Calculated properties

With r2SCAN+rVV10, we obtain for Bi6PbS10 (space group R-3m, no. 166) a VB1–VB2 splitting of 0.03 eV.
With DFT (r2SCAN), we obtain for PaAlPdO6 (space group P312, no. 149) a VB1–VB2 splitting of 0.21 eV.